DFT-r2SCAN run on Ag3Zn4 [P63/m] finished: absorption of a small sphere in water (400 to 700 nm) = 16 μm²/μm³, absorption of a small sphere in water (700 to 1350 nm) = 1.3 μm²/μm³
DFT-r2SCAN run on LaY₂S₃ [P-3m1] finished: absorption of a small sphere in water (400 to 700 nm) = 61 μm²/μm³, absorption of a small sphere in water (700 to 1350 nm) = 3.6 μm²/μm³
DFT-r2SCAN run on Mn2FeB2 [Cmmm] finished: absorption of a small sphere in water (400 to 700 nm) = 17 μm²/μm³, absorption of a small sphere in water (700 to 1350 nm) = 4.1 μm²/μm³
DFT-r2SCAN run on SrScGa₂ [P4/mmm] finished: absorption of a small sphere in water (400 to 700 nm) = 18 μm²/μm³, absorption of a small sphere in water (700 to 1350 nm) = 5.9 μm²/μm³
DFT-r2SCAN run on BaMg₂PtGe [I4mm] finished: absorption of a small sphere in water (400 to 700 nm) = 17 μm²/μm³, absorption of a small sphere in water (700 to 1350 nm) = 5.3 μm²/μm³
DFT-r2SCAN run on Y₆As₂TeS₃ [C2/m] finished: absorption of a small sphere in water (400 to 700 nm) = 19 μm²/μm³, absorption of a small sphere in water (700 to 1350 nm) = 21 μm²/μm³
DFT-r2SCAN run on Ca2Pt6AlB [R-3m] finished: absorption of a small sphere in water (400 to 700 nm) = 15 μm²/μm³, absorption of a small sphere in water (700 to 1350 nm) = 5.2 μm²/μm³
DFT-r2SCAN run on Ag₃O [P2₁/m] finished: absorption of a small sphere in water (400 to 700 nm) = 18 μm²/μm³, absorption of a small sphere in water (700 to 1350 nm) = 9.8 μm²/μm³
r2SCAN+rVV10 run on BaLa₃S₄ [P6₃/mmc] finished: absorption of a small sphere in water (400 to 700 nm) = 25 μm²/μm³, absorption of a small sphere in water (700 to 1350 nm) = 28 μm²/μm³
DFT-r2SCAN run on Cu5Au2Si [I4/mmm] finished: absorption of a small sphere in water (400 to 700 nm) = 23 μm²/μm³, absorption of a small sphere in water (700 to 1350 nm) = 3.6 μm²/μm³
DFT-r2SCAN run on Ca₂Au₃As [Fmmm] finished: absorption of a small sphere in water (400 to 700 nm) = 22 μm²/μm³, absorption of a small sphere in water (700 to 1350 nm) = 3.8 μm²/μm³
r2SCAN+rVV10 run on SrTi₃Bi₄ [Fmmm] finished: absorption of a small sphere in water (400 to 700 nm) = 15 μm²/μm³, absorption of a small sphere in water (700 to 1350 nm) = 3.5 μm²/μm³
DFT-r2SCAN run on La₂RuZn₃ [R-3m] finished: absorption of a small sphere in water (400 to 700 nm) = 14 μm²/μm³, absorption of a small sphere in water (700 to 1350 nm) = 4.8 μm²/μm³
DFT-r2SCAN run on SrGaTeO₅ [C2/c] finished: absorption of a small sphere in water (400 to 700 nm) = 0.33 μm²/μm³, absorption of a small sphere in water (700 to 1350 nm) = 12 μm²/μm³
DFT-r2SCAN run on AgZr₄S₈ [R-3m] finished: absorption of a small sphere in water (400 to 700 nm) = 8.6 μm²/μm³, absorption of a small sphere in water (700 to 1350 nm) = 0.66 μm²/μm³
DFT-r2SCAN run on YAuGa [Pnma] finished: absorption of a small sphere in water (400 to 700 nm) = 20 μm²/μm³, absorption of a small sphere in water (700 to 1350 nm) = 6.0 μm²/μm³
DFT-r2SCAN run on BiScTaO₆ [P4₂nm] finished: absorption of a small sphere in water (400 to 700 nm) = 9.5 μm²/μm³, absorption of a small sphere in water (700 to 1350 nm) = 6.7 μm²/μm³
DFT-r2SCAN run on SrNi₂Rh [R3m] finished: absorption of a small sphere in water (400 to 700 nm) = 16 μm²/μm³, absorption of a small sphere in water (700 to 1350 nm) = 3.5 μm²/μm³
DFT-r2SCAN run on La₄Zn₂O [I4/mmm] finished: absorption of a small sphere in water (400 to 700 nm) = 22 μm²/μm³, absorption of a small sphere in water (700 to 1350 nm) = 4.9 μm²/μm³
DFT-r2SCAN run on SnNb3Se6 [P6322] finished: absorption of a small sphere in water (400 to 700 nm) = 8.9 μm²/μm³, absorption of a small sphere in water (700 to 1350 nm) = 1.7 μm²/μm³
DFT-r2SCAN run on Zn₃Ga₇ [C2/m] finished: absorption of a small sphere in water (400 to 700 nm) = 4.1 μm²/μm³, absorption of a small sphere in water (700 to 1350 nm) = 1.1 μm²/μm³
DFT-r2SCAN run on Y₂PdAu [P4/mmm] finished: absorption of a small sphere in water (400 to 700 nm) = 35 μm²/μm³, absorption of a small sphere in water (700 to 1350 nm) = 6.0 μm²/μm³
r2SCAN+rVV10 run on La₈As₃TeSe₄ [R-3m] finished: absorption of a small sphere in water (400 to 700 nm) = 10 μm²/μm³, absorption of a small sphere in water (700 to 1350 nm) = 25 μm²/μm³
DFT-r2SCAN run on Pt₆AuSn [P4/mmm] finished: absorption of a small sphere in water (400 to 700 nm) = 14 μm²/μm³, absorption of a small sphere in water (700 to 1350 nm) = 4.2 μm²/μm³